First-principles data

Compound	Symmetry	Method	Result
GaH₂Br₅	P1, No. 1	r2SCAN+rVV10	cell volume V 212.8 Å³; number of atoms in the cell 8
RbAgHfTe₃	Cmcm, No. 63	GGA-PBE	unit cell volume (24 atoms) 787.9 Å³
AgPt₃Au₂	C2, No. 5	PET-OMat-S (machine-learned potential)	cell volume (Z = 2) 199.5 Å³; volume per atom 16.63 Å³
Ca₃AlN₃	P4/mmm, No. 123	r²SCAN	unit-cell volume (Z = 1) 113.5 Å³; volume per atom 16.21 Å³
Rb₂HgF₆	Fm3̄m, No. 225	HSE	volume of the unit cell 689.2 Å³; number of formula units Z 4
AlGaSe₂Te	R3m, No. 160	r2SCAN+D3(BJ)	unit cell volume (hexagonal axes) 372.8 Å³; number of formula units Z 3; volume per atom 24.85 Å³
Ni₆BSn₂	P6̄2m, No. 189	DFT-LDA	unit cell volume 106.1 Å³; number of formula units Z 1
YCu₃Ga₂	Cmmm, No. 65	r²SCAN	conventional cell volume 185.4 Å³; number of formula units Z 2; volume per atom 15.45 Å³
B₇N₄P₃	I4̄m2, No. 119	r²SCAN	volume of the unit cell (Z = 2) 228.0 Å³
Pd₂NiGe₄	R3̄m, No. 166	r²SCAN	unit cell volume (hexagonal axes, Z = 3) 344.4 Å³; volume per atom 16.40 Å³
La₃Ga₃Al₂SnO₁₄	P321, No. 150	r²SCAN	cell volume (23 atoms) 302.4 Å³; volume per atom 13.15 Å³
RuRh	R3̄m, No. 166	GGA-PBE	cell volume (hexagonal axes) 84.38 Å³; number of atoms in the cell 6
CrCo3	Pm-3m	PET-OMat-S (machine-learned potential)	unit-cell volume 42.90 Å³; number of formula units Z 1
AlIrLi₂	I4/mmm, No. 139	GGA-PBEsol	conventional cell volume 109.6 Å³; number of formula units Z 2
Pd4Te	P-421c	GGA-PBEsol	volume of the conventional unit cell 166.6 Å³; number of atoms in the cell 10; volume per atom 16.66 Å³
calcium oxide	F4̄3m, No. 216	SCAN	cell volume (Z = 4) 142.0 Å³; volume per atom 17.75 Å³